First-principles data

orthorhombic Ba₃SiF₂ (space group Immm); PET-MAD-S 1.6 (machine-learned potential); volume of the unit cell (12 atoms): 340.4 Å³
trigonal PaO₂F (space group P3m1); r2SCAN+rVV10; volume of the unit cell (4 atoms): 56.72 Å³; volume per atom: 14.18 Å³
monoclinic In₅PAs₄ (space group Cm); SevenNet-l3i5 (machine-learned potential); volume of the unit cell: 580.4 Å³; number of atoms in the cell: 20; volume per atom: 29.02 Å³
HgAu2In4Te8 (space group P-42m); r²SCAN; volume of the unit cell: 530.1 Å³; number of atoms in the cell: 15; volume per atom: 35.34 Å³
tetragonal CsBe₄P₃ (space group P4/mmm); r²SCAN; volume of the unit cell (Z = 1): 137.1 Å³; volume per atom: 17.13 Å³
monoclinic TiPt₃Si₄ (space group Pm); GGA-PBE; volume of the unit cell: 124.2 Å³; number of atoms in the cell: 8; volume per atom: 15.53 Å³
hexagonal LaNiPd (space group P6̄m2); r²SCAN; volume of the unit cell (Z = 1): 63.06 Å³
cubic Ta₇Ge (space group Im3̄m); GGA-PBE; volume of the unit cell (Z = 2): 284.6 Å³
cubic Zr₄O (space group Pm3̄m); MACE-MPA-0 (machine-learned potential); volume of the unit cell (Z = 1): 94.80 Å³
hexagonal TiMn₃As₄ (space group P6₃/mmc); r²SCAN; volume of the unit cell: 276.0 Å³; number of formula units Z: 2
cubic Ti₇NbN₈ (space group Fm3̄m); r²SCAN; volume of the unit cell: 617.6 Å³; number of formula units Z: 4; volume per atom: 9.650 Å³
trigonal PtPdTe₃S (space group P3m1); HSE06+D3(BJ); volume of the unit cell (6 atoms): 126.2 Å³
trigonal GaB₂N₃ (space group P3m1); MACE-MPA-0 (machine-learned potential); volume of the unit cell: 45.60 Å³; number of atoms in the cell: 6
orthorhombic Nb₄CN₃ (space group Pmm2); r²SCAN; volume of the unit cell (Z = 1): 88.00 Å³; volume per atom: 11.00 Å³
rhombohedral Ir₂CuSn₄ (space group R3̄m); r²SCAN; volume of the unit cell (hexagonal axes, Z = 3): 425.9 Å³
SnNSe (space group P21/c); r2SCAN+rVV10; volume of the unit cell (Z = 4): 333.0 Å³
Mn2InB2 (space group Cmmm); PET-OMat-S (machine-learned potential); volume of the unit cell (Z = 2): 105.7 Å³
orthorhombic VMoGe₄ (space group Pmc2₁); GGA-PBEsol; volume of the unit cell: 182.2 Å³; number of atoms in the cell: 12; volume per atom: 15.19 Å³
Li9BiSb2 (space group Immm); DFT-LDA; volume of the unit cell: 402.9 Å³; number of formula units Z: 2
tetragonal ErAgAs₂ (space group P4/nmm); r2SCAN+rVV10; volume of the unit cell: 157.8 Å³; number of atoms in the cell: 8; volume per atom: 19.73 Å³
MoZn5 (space group P-3m1); r²SCAN; volume of the unit cell: 169.9 Å³; number of formula units Z: 2
rhombohedral KAg₂SbBr₆ (space group R3); r2SCAN+rVV10; volume of the unit cell (hexagonal axes, Z = 3): 925.8 Å³; volume per atom: 30.86 Å³
hcp Au (space group P63/mmc); SevenNet-0 (machine-learned potential); volume of the unit cell: 36.31 Å³; number of atoms in the cell: 2
MoSSe (space group P-3m1); optB88-vdW; volume of the unit cell: 120.2 Å³; number of atoms in the cell: 6; volume per atom: 20.03 Å³